DFT results

## calcite-type zinc(II) carbonate
AM05, Reuss's bound, as under hydrostatic pressure results
compression modulus: 118 GPa
measured: bulk modulus 124 GPa

## ErPtSb (F-43m), electrons
r2SCAN+SOC results
remark: The undoped crystal's own electrons and holes change the coefficient by 10 μV/K or more up to 10¹⁸ per cm³ at 600 K and up to 10¹⁹ at 900 K, and the second set's often at heavier doping and lower temperature too. Those values hang on the gap, and on giving electrons and holes the same relaxation time. In the DFT code and without spin-orbit coupling, HSE06 gives these bands a gap of 0.67 eV
S (900 K, doping 1e+18 cm⁻³): -7 μV/K
S (900 K, doping 1e+19 cm⁻³): -155 μV/K
S (900 K, doping 1e+20 cm⁻³): -276 μV/K
S (900 K, doping 1e+21 cm⁻³): -165 μV/K

## Ba<sub>3</sub>Si<sub>2</sub>P<sub>4</sub> (C2/c)
r2SCAN+rVV10 shifted to the HSE06 gap results
refractive index n (λ → ∞): 3.16
optical dielectric constant: 9.97
index of refraction at 589 nm: 3.71
long-wavelength birefringence: 0.275
optical anisotropy Δn (589 nm): 0.472
E<sub>onset</sub> (direct absorption, α = 1/μm): 1.30 eV

## TiGe<sub>2</sub>O<sub>6</sub> (P4<sub>2</sub>/mnm), temperature: 300
DFT-r2SCAN results
c-axis phonon thermal conductivity κ<sub>ph</sub> at room temperature (Boltzmann transport equation, r²SCAN meta-GGA): 20.24 W/(m·K)